Calculated properties

- cubic PtRuZrSc (F-43m), under biaxial strain of +2% in the (001) plane, other dimensions fixed: r2SCAN meta-GGA lowest ω_opt(Γ) (< 0 if imaginary) 95.37 1/cm
- tetragonal Ni2ZrSi2 (I4/mmm): HSE06 hybrid DFT (remark: doubtful: it includes the strain energy of another functional's geometry) formation enthalpy -0.89 eV/atom